Calculated properties

When Ag2CdIn2 (space group C2/m) is calculated with r2SCAN meta-GGA, the mean Bader charge (Ag) is -0.37 e, the mean Bader charge (Cd) is 0.25 e and the mean Bader charge (In) is 0.24 e. When La2MnVS6 (space group P21/c) is calculated with r2SCAN meta-GGA, the mean Bader charge (La) is 1.95 e, the mean Bader charge (Mn) is 1.33 e, the mean Bader charge (V) is 1.57 e and the mean Bader charge (S) is -1.13 e. When Co₃FeP₄ (space group Pm) is calculated with r2SCAN meta-GGA, the mean Bader charge (Fe) is 0.36 e, the mean Bader charge (Co) is 0.23 e and the mean Bader charge (P) is -0.26 e. When Au₄CuMn (space group P4/mmm) is calculated with r2SCAN meta-GGA, the mean Bader charge (Mn) is 1.06 e, the mean Bader charge (Cu) is 0.41 e and the mean Bader charge (Au) is -0.37 e.